According to r2SCAN, Hf4FeBi2 in I4/mcm has a Hf 5d PDOS at EF (states/eV/Hf atom) of 0.72, a Fe 3d PDOS at EF (states/eV/Fe atom) of 0.84, a Bi 6s PDOS at EF (states/eV/Bi atom) of 0.007 and a Bi 6p PDOS at EF (states/eV/Bi atom) of 0.076.